{"formula": "CsTlPdS2", "sg": "Cm", "xc": "r²SCAN", "cell volume per atom [Å^3/atom]": 28}